Calculated properties

| formula | symmetry | theory | result |
|---|---|---|---|
| LiNdO2 | P2_1/c, monoclinic | r²SCAN | electronic part of the relative permittivity at the r²SCAN level 4.10 |
| Co2GaGe | Fm-3m, cubic | WC | electronic DOS in a window of about ±0.4 eV centered on the Fermi energy 0.526 states/eV per atom; electron spin polarization in an energy window around EF 12.76 %; highest spin moment of any atom 0.620 μ_B |